Simulation summary

Cs2HfGe3O9 in P63/m by DFT (r2SCAN) => isochoric heat capacity (50 K) 82 J/(mol K), isochoric heat capacity (100 K) 154 J/(mol K), isochoric heat capacity (200 K) 240 J/(mol K), isochoric heat capacity (298 K) 286 J/(mol K), isochoric heat capacity (600 K) 344 J/(mol K), isochoric heat capacity (1000 K) 362 J/(mol K)
Ni5Cu in P4/mmm by PBEsol+DMFT => electronic heat capacity coefficient γ 113.28 mJ/(mol K²)
GdMnON in P4/nmm by DFT (r2SCAN) => energy above hull 132 meV/atom, cohesive energy 5.68 eV/atom, states at Fermi level 0.11 per eV per atom, unenhanced Sommerfeld coefficient 1.04 mJ/(mol K²), density 6.78 g/cm³
La4SnAsTe2 in P2/m by r²SCAN+rVV10 => energy above hull 12 meV/atom, cohesive energy 5.22 eV/atom, states at Fermi level 0.31 per eV per atom, unenhanced Sommerfeld coefficient 5.84 mJ/(mol K²), density 6.27 g/cm³, formation energy with spin-orbit coupling -1.661 eV/atom
La8PdAu2 in C2/m by DFT (r2SCAN) => energy above hull 27 meV/atom, cohesive energy 4.33 eV/atom, states at Fermi level 0.85 per eV per atom, unenhanced Sommerfeld coefficient 22.0 mJ/(mol K²), density 7.88 g/cm³, formation energy with spin-orbit coupling -0.493 eV/atom
Gd3Mn2C6 in P63/m by DFT (r2SCAN) => energy above hull 9 meV/atom, cohesive energy 6.16 eV/atom, states at Fermi level 0.22 per eV per atom, unenhanced Sommerfeld coefficient 5.7 mJ/(mol K²), density 7.47 g/cm³
Y3Ni4Ga4 in Immm by DFT (r2SCAN) => energy above hull 57 meV/atom, cohesive energy 4.43 eV/atom, states at Fermi level 0.66 per eV per atom, unenhanced Sommerfeld coefficient 17.1 mJ/(mol K²), density 6.72 g/cm³
CaPdSb2 in Cmcm by r²SCAN+rVV10 => energy above hull 98 meV/atom, cohesive energy 3.75 eV/atom, states at Fermi level 0.35 per eV per atom, unenhanced Sommerfeld coefficient 3.28 mJ/(mol K²), density 6.45 g/cm³, formation energy with spin-orbit coupling -0.684 eV/atom
TaTiNb4Ge4 in P4/m, +2.25% biaxial strain in the (110) plane by PBEsol+DMFT => electronic heat capacity coefficient γ 15.30 mJ/(mol K²)
Nb6Sn5 in Immm by DFT (r2SCAN) => energy above hull 0.0 meV/atom, cohesive energy 5.17 eV/atom, states at Fermi level 0.50 per eV per atom, unenhanced Sommerfeld coefficient 12.9 mJ/(mol K²), density 8.64 g/cm³, formation energy with spin-orbit coupling -0.184 eV/atom [experiment: density 8.6 g/cm³]
Zr2Ni3AgAl2 in P3m1 by DFT (r2SCAN) => energy above hull 72 meV/atom, cohesive energy 4.93 eV/atom, states at Fermi level 0.32 per eV per atom, unenhanced Sommerfeld coefficient 6.08 mJ/(mol K²), density 6.98 g/cm³
ZrPt4In in Cmcm by DFT (r2SCAN) => energy above hull 58 meV/atom, cohesive energy 6.03 eV/atom, states at Fermi level 0.29 per eV per atom, unenhanced Sommerfeld coefficient 4.08 mJ/(mol K²), density 15.39 g/cm³, formation energy with spin-orbit coupling -0.863 eV/atom
TaNbC2 in P4/mmm by DFT (r2SCAN) => energy above hull 23 meV/atom, cohesive energy 8.07 eV/atom, states at Fermi level 0.33 per eV per atom, unenhanced Sommerfeld coefficient 3.08 mJ/(mol K²), density 11.06 g/cm³, formation energy with spin-orbit coupling -0.659 eV/atom
MnPO4 in Pnma by r²SCAN+U => vibrational entropy (50 K) 3.6 J/(mol K), vibrational entropy (100 K) 18.6 J/(mol K), vibrational entropy (200 K) 55.8 J/(mol K), vibrational entropy (298 K) 89.4 J/(mol K), vibrational entropy (600 K) 169.8 J/(mol K), vibrational entropy (1000 K) 239.4 J/(mol K)
TiGeO4 in Cmmm by DFT (r2SCAN) => isochoric heat capacity (50 K) 7.2 J/(mol K), isochoric heat capacity (100 K) 31.8 J/(mol K), isochoric heat capacity (200 K) 78.6 J/(mol K), isochoric heat capacity (298 K) 106.2 J/(mol K), isochoric heat capacity (600 K) 136.2 J/(mol K), isochoric heat capacity (1000 K) 144.6 J/(mol K)
CoAl (cobalt monoaluminide) in R-3m by PBEsol+DMFT => electronic heat capacity coefficient γ 2.106 mJ/(mol K²)
FePt6Cu in P4/mmm by DFT (r2SCAN) => energy above hull 0.0 meV/atom, cohesive energy 5.55 eV/atom, states at Fermi level 0.82 per eV per atom, unenhanced Sommerfeld coefficient 15.36 mJ/(mol K²), density 18.42 g/cm³, formation energy with spin-orbit coupling -0.208 eV/atom
Ti2RhC in R-3m by PBEsol+DMFT => electronic heat capacity coefficient γ 7.224 mJ/(mol K²)
La2AsIBr in P3m1 by r²SCAN+rVV10 => energy above hull 1 meV/atom, cohesive energy 4.82 eV/atom, states at Fermi level 0.35 per eV per atom, unenhanced Sommerfeld coefficient 4.10 mJ/(mol K²), density 5.41 g/cm³, formation energy with spin-orbit coupling -1.926 eV/atom
Sc2Ti2O7 in C2/m by r²SCAN, harmonic => ratio of the lowest phonon gap's upper edge to its lower (1 if there is no gap) by r2SCAN 1.02, zero-point energy by r2SCAN 72.0 meV per atom, vibrational entropy at 298 K by r2SCAN 194 J/(mol K)
CoAlIrO6 in P-31c by r²SCAN+U => energy above hull 122 meV/atom, states at Fermi level 0.14 per eV per atom, unenhanced Sommerfeld coefficient 2.97 mJ/(mol K²), density 6.91 g/cm³, formation energy with spin-orbit coupling -1.547 eV/atom
HfV2N3 in P21/m, cell parameters taken from HfTi2N3 by PBEsol+DMFT => electronic heat capacity coefficient γ 15.480 mJ/(mol K²)
ZrTi2Pd9 in P4/mmm by DFT (r2SCAN) => energy above hull 16 meV/atom, cohesive energy 5.04 eV/atom, states at Fermi level 0.30 per eV per atom, unenhanced Sommerfeld coefficient 8.4 mJ/(mol K²), density 10.45 g/cm³
Nb2Se9 in P-1 by r²SCAN+rVV10 => isochoric heat capacity (50 K) 90 J/(mol K), isochoric heat capacity (100 K) 175 J/(mol K), isochoric heat capacity (200 K) 239 J/(mol K), isochoric heat capacity (298 K) 257 J/(mol K), isochoric heat capacity (600 K) 270 J/(mol K), isochoric heat capacity (1000 K) 273 J/(mol K)